Computed values

- hexagonal Hf$_5$Pt$_3$ [P6$_3$/mcm, #193], neutral V$_{\mathrm{Hf}}$ (5-fold site), 32-atom cell, Hf-rich: r2SCAN meta-GGA formation energy 3.4 eV
- Ba8AuN2 [P-1], substitutional C on the N site (C_N), substitution level 1/6: HSE06 hybrid DFT N(E) within ~0.4 eV of E$_F$ 0.704 states/eV per atom
- WMo3CrC5 [Amm2], Cu substituting for Cr, 1 in 5: optPBE-vdW N(E) within ~0.4 eV of E$_F$ 0.299 states/eV per atom
- HfS$_3$(001)/SiC(110) [F-43m] heterointerface: r2SCAN+rVV10 with HSE06 band edges VBO (HfS$_3$ relative to SiC) 0.226 eV, CBO (HfS$_3$ relative to SiC) -0.0602 eV
- orthorhombic TaRhPt$_2$ [Amm2, #38]: r2SCAN meta-GGA Rh–Pt nearest-neighbor distance 2.75 angstrom, Ta–Pt nearest-neighbor distance 2.75 angstrom
- CaScO(AsO4) [C2/c]: r2SCAN meta-GGA effective mass m$_n$* for electrons 12° away from the c axis 0.61 m0, electron effective mass perpendicular to that direction 0.50 m0
- tetragonal MgAu$_4$Zn$_3$ [P4/mmm, #123]: r2SCAN meta-GGA (remark: metallic, and in good metals electrons carry most of the heat) electronic thermal conductivity κ$_e$ at 300 K estimated using the Wiedemann-Franz law 69 W/(m K), Pugh's ductility index (B/G) 4.92, speed of longitudinal sound waves 3.44 km s⁻¹, speed of sound (transverse waves) 1.38 km s⁻¹, mean sound speed 1.56 km s⁻¹, θ$_{Debye}$ 184 K, glass limit of κ$_{lat}$ 0.54 W/(m K)
- trigonal FeSn$_2$(CN)$_6$ [P-3, #147]: r2SCAN+rVV10 m$_e$* (∥ ab) 1.8 m0, electron effective mass along c 3.8 m0
- tetragonal VFe$_4$Al$_3$ [P4/mmm, #123]: r2SCAN meta-GGA (remark: metallic, and in good metals electrons carry most of the heat) Pugh's ductility index (B/G) 1.16, speed of longitudinal sound waves 6.71 km s⁻¹, speed of sound (transverse waves) 4.25 km s⁻¹, mean sound speed 4.67 km s⁻¹, θ$_{Debye}$ 609 K, glass limit of κ$_{lat}$ 1.6 W/(m K)
- InGa2BP4 [R3m]: DFT (PBEsol) volume per atom 19 Å³/atom
- Al3P2As [P3m1]: DFT (PBEsol) S-wave velocity of the polycrystalline material 3.932 km s⁻¹, Debye temperature derived from elastic moduli 470.7 K
- tetragonal Cu$_2$InAlTe$_4$ [I-4, #82], V$_{\mathrm{Te}}$, in the growth that favours it most: r2SCAN+rVV10 with HSE06 band edges ΔE$_f$(q = +2) with the Fermi energy at the VBM 2.32 eV, ΔE$_f$(q = 0) with the Fermi energy at the VBM 2.08 eV, ΔE$_f$(q = -1) with the Fermi energy at the VBM 3.34 eV, ΔE$_f$(q = -2) with the Fermi energy at the VBM 4.40 eV
- monoclinic RhBiSb [P2$_1$/c, #14]: r2SCAN meta-GGA calculated bandgap energy 0.0 eV
- tetragonal Sn$_3$PtNi$_{12}$ [P4/mmm, #123]: DFT (PBEsol) E$_f$ -0.2 eV per atom
- tetragonal Cu$_3$SnTe$_4$ [I-42m, #121], no spin: r2SCAN+rVV10 E$_f$ -0.2 eV per atom
- orthorhombic BaAl$_2$Te$_4$ [Cccm, #66]: r2SCAN+SOC effective mass of electrons 0.34 m0